1. MgAg$_2$SnS$_4$ (P-42m): AM05 volume of the conventional unit cell 190.1 Å³, number of atoms in the cell 8, volume per atom 23.76 Å³
2. Cu2GeP2 (I-42d): PBEsol unit cell volume (20 atoms) 321.5 Å³